First-principles data

When Nb2Pt3 [Immm] is calculated with DFT-r2SCAN, the wavelength (dip in reflectance) is 510 nm and the reflectance (dip in reflectance) is 51 %.

When Tl2BeCl4 [P21/m] is calculated with r2SCAN+rVV10, the energy of formation is -1.48 eV/atom.

When ScAlN2(110) [wurtzite (10-10)] on a ZnTe(110) substrate is calculated with r2SCAN+rVV10, the work of separation is 0.94 J/m², the shortest distance across is 1.95 Å and the interface dipole is -1.83 eV.

We ran DFT-r2SCAN on NbFe6Ge6 [P6/mmm] and found that its net moment is 0.00 μB/atom.

We ran DFT-r2SCAN on ScMg14Ag [P4/mmm] and found that its field gradient Vzz (Sc) is 0.23 ×10²¹ V/m², its field gradient's asymmetry (Sc) is 0.00, its quadrupole coupling size (Sc) is 1.20 MHz, its highest NQR line (Sc) is 0.257 MHz, its field gradient Vzz (Ag) is -2.23 ×10²¹ V/m² and its field gradient's asymmetry (Ag) is 0.00.

When BaPtP [P21/c] is calculated with r2SCAN+rVV10, the elastic constant (C46) is -23.6 GPa.

We ran r2SCAN+rVV10 on MgAl2Te3Se [P1] (T = 300 K) and found that its frequency below which heat is carried in 100 nm grains (50%) is 45 cm-1 and its frequency below which heat is carried in 100 nm grains (90%) is 92 cm-1.

When BaLa2Se4 [Fd-3m] is calculated with DFT-r2SCAN, the density is 4.575 g/cm³, the mean distance to the nearest neighbour is 3.042 Å, the lattice constant a is 12.85 Å and the mean distance from the Ba site to its 4 nearest neighbours is 3.124 Å.

When CaLi2InS4 [I-42m] is calculated with DFT-PBEsol, the density of states within about 0.2 eV of the Fermi level is 0.866 states/eV per atom.

When a (101) slab of YCu4Al2 [I4/mmm] (film 4.0 angstroms in thickness) is calculated with HISS, the density of states within about 0.2 eV of the Fermi level is 0.325 states/eV per atom.

We ran DD-r2SCANH on Mg2ZnO3 [P-3m1] (on the lattice of Mg2CdO3) and found that its calculated band gap is 5.46 eV.

When a (210) slab of Nb6RuZn [Pm-3] is calculated with DFT-r2SCAN, the surface energy is 2.53 J/m2.

We ran r2SCAN+U on Mg2CrWO6 [P1] and found that its bulk over shear modulus is 1.95, its longitudinal sound speed is 7.35 km/s, its transverse sound speed is 4.06 km/s, its mean sound speed is 4.52 km/s, its Debye temperature is 618 K and its minimum lattice thermal conductivity is 1.8 W/(m K).

We ran DFT-r2SCAN on BaPt2Si [Pnma] and found that its colour CIELAB (L*) is 74, its colour CIELAB (a*) is -2, its colour CIELAB (b*) is 10 and its colour CIELAB (C*) is 10.

We ran DFT-r2SCAN on La2ZnRuO6 [R-3] (at 300 K) and found that its isochoric heat capacity is 2.78 MJ/(m³ K).

We ran DFT-PBEsol on Ta2W2Ag [I4/mmm] and found that its bulk modulus is 222 GPa.

When C9H17NO3 [P21] is calculated with r2SCAN+rVV10, the electrons per atom (filled shells, N 2p) is 3.8 and the band centre from the valence band top (filled shells, N 2p) is -4.58 eV.

When NbAlN [P4/nmm] is calculated with DFT-PBEsol, the volume is 12.4 Å³/atom.

When La2MnIr3Sb4 [P-4m2] is calculated with DFT-r2SCAN, the electrons per atom (filled shells, Ir 5d) is 8.2, the band centre from the Fermi level (filled shells, Ir 5d) is -2.83 eV, the electrons per atom (filled shells, Sb 5s) is 1.5, the band centre from the Fermi level (filled shells, Sb 5s) is -10.34 eV, the electrons per atom (filled shells, Sb 5p) is 3.4 and the band centre from the Fermi level (filled shells, Sb 5p) is -4.05 eV.

When Ta4AsSe [Pmma] is calculated with a learned potential, on slabs that it relaxed and DFT didn't, the mean surface energy of the equilibrium shape, from slabs that a learned potential relaxed and DFT didn't is 0.81 J/m², the share of the equilibrium shape on its main form of face, from slabs that a learned potential relaxed and DFT didn't is 70 %, the flatness of the equilibrium shape, from slabs that a learned potential relaxed and DFT didn't is 4.94, the elongation of the equilibrium shape, from slabs that a learned potential relaxed and DFT didn't is 1.01 and the sphericity of the equilibrium shape, from slabs that a learned potential relaxed and DFT didn't is 0.63.

We ran DFT-r2SCAN on monoclinic HoP5O14 [C2/c] and found that its electrons per atom (filled shells, Ho 5d) is 1.1, its band centre from the valence band top (filled shells, Ho 5d) is -3.73 eV, its electrons per atom (filled shells, P 3p) is 1.1, its band centre from the valence band top (filled shells, P 3p) is -5.92 eV, its electrons per atom (filled shells, O 2p) is 4.9 and its band centre from the valence band top (filled shells, O 2p) is -3.06 eV.

We ran r2SCAN+rVV10 on a-SiCaON (27.5 at.% Si, 16.1 at.% Ca, 27.1 at.% O and 29.3 at.% N) (remark: a learned potential made the glass; this method failed its lab check; its conductivities tend to be low) and found that its Allen-Feldman thermal conductivity at 300 K is 0.924 W/(m K) and its thermal diffusivity at 300 K is 0.448 mm²/s.

We ran r2SCAN+rVV10 on Pt2NiAg3 [C2/m] and found that its density of states within about 0.2 eV of the Fermi level is 0.556 states/eV per atom.

When EuPd2Pt3 [P6/mmm] is calculated with DFT-r2SCAN, the plasma frequency is 3.90 eV, the rms Fermi velocity is 2.95 ×10⁵ m/s, the resistivity times mean free path is 11.6 ×10⁻¹⁶ Ω m², the lowest plasma frequency is 3.57 eV, the highest plasma frequency is 4.48 eV and the resistivity times mean free path along best axis is 8.66 ×10⁻¹⁶ Ω m².